Crystal, Space group, Theory, Distance to the next valence band [eV]
Sn2SrCs2Se4, C2/m, r2SCAN+rVV10, 1.00
Y2AgF7, R-3m, r²SCAN, 0.00
Tl3IBrF, P21/m, r2SCAN+rVV10, 0.00
YTlLi2Br6, R3, r2SCAN+rVV10, 0.61
AlIn2ScO6, R3, r²SCAN, 0.00
KPbSCl, R3m, r2SCAN+rVV10, 0.76
Sn2CaP2, P6_3/mmc, r2SCAN+rVV10, 0.86
PdCa8N4, F-43m, r²SCAN, 1.53
K3PrTb2Te6, C2/m, r2SCAN+rVV10, 0.00
Ba5OSe4, I4, r2SCAN+rVV10, 0.00
Te2O3F3, R-3, r2SCAN+rVV10, 0.03
La5As4N, I4, r2SCAN+rVV10, 0.00
C3H9SBr, P2_1/m, r2SCAN+rVV10, 0.00
BiCaSr2N, P4/mmm, r2SCAN+rVV10, 0.00
KAgSn2Br6, P1, r2SCAN+rVV10, 0.30
In3CsF10, Pmma, r²SCAN, 0.00